DFT results

Sc2AuAg3 (P4mm) by PET-OMat-S (machine-learned potential) => energy of formation -0.46 eV per atom
Zr4InGeN2 (P-6m2) by GGA-PBEsol => energy of formation -1.27 eV per atom
MgHf2C (R-3m) by r2SCAN meta-GGA => energy of formation -0.55 eV per atom
Ag2Fe3Ge (R-3m) by r2SCAN meta-GGA (remark: not the ground state; doubtful: it includes the strain energy of another functional's geometry) => energy of formation 0.24 eV per atom
Al2HfTe5 (P2_1/m) by r2SCAN+rVV10 => energy of formation -0.68 eV per atom
La2YTa3O12 (C2/c) by r2SCAN meta-GGA => energy of formation -3.52 eV per atom
UMo6S8 (R-3) by r2SCAN meta-GGA => energy of formation -1.01 eV per atom
V6RhGa (Pm-3) by TM => energy of formation -0.30 eV per atom
Mg2Be2S3Te (Pmmm) by r2SCAN meta-GGA => energy of formation -0.81 eV per atom
HgTi2Se4 (C2/m) by r2SCAN+rVV10 => energy of formation -1.04 eV per atom
Y8PtZn2 (C2/m) by r2SCAN meta-GGA => energy of formation -0.36 eV per atom
Cs8AgCu16V7Se32 (P1) by r2SCAN+rVV10 => energy of formation -0.77 eV per atom
chalcopyrite AgAlSe2 by GGA-PBEsol => energy of formation -0.57 eV per atom
Pd4CuAgAu2 (P4/mmm) by r2SCAN meta-GGA => energy of formation -0.09 eV per atom
TaNb2Ni2Al7 (Cm) by GGA-PBEsol => energy of formation -0.28 eV per atom
Fe2Co13 (P-1) by r2SCAN meta-GGA => energy of formation 0.00 eV per atom
CsCrSnF6 (Cm) by r2SCAN+U => energy of formation -2.87 eV per atom
CaZn2PCl3 (Pm) by PET-OMAD-S+D3(BJ) (machine-learned potential) => energy of formation -1.20 eV per atom
ZrNbMoIr (F-43m) by GGA-PBEsol => energy of formation -0.44 eV per atom
Co4Rh3 (I4/mmm) by r2SCAN meta-GGA => energy of formation 0.04 eV per atom
Bi3SbSe2Te4 (R3m) by DFT-LDA (remark: doubtful: it includes the strain energy of another functional's geometry) => energy of formation -0.21 eV per atom
CaMg2BiAs (P3m1) by r2SCAN+rVV10 => energy of formation -0.88 eV per atom
Nb5Cr (Cmmm) by r2SCAN meta-GGA => energy of formation 0.10 eV per atom
Ni3SiP12 (R-3) by r2SCAN meta-GGA => energy of formation -0.25 eV per atom
MoCoIr2 (Ama2) by r2SCAN meta-GGA => energy of formation -0.22 eV per atom
C10H12P2O4 (P-1) by HSE06+D3(BJ) => energy of formation -0.26 eV per atom
NiPtS4 (P2/m) by r2SCAN+rVV10 => energy of formation -0.37 eV per atom
Yb3B5O12 (Pmna) by r2SCAN meta-GGA => energy of formation -3.00 eV per atom
ScTl2InCl6 (R3) by rev-vdW-DF2 (remark: doubtful: it includes the strain energy of another functional's geometry) => energy of formation -1.57 eV per atom
Ni2CuAl4 (R3m) by MACE-MPA-0 (machine-learned potential) => energy of formation -0.19 eV per atom
Cr2(SO4)3 (R-3) by r2SCAN meta-GGA => energy of formation -1.73 eV per atom [lab value: formation enthalpy = -695.7 kcal/mol (298 K)]
TiW (Pmmn) by r2SCAN meta-GGA => energy of formation 0.00 eV per atom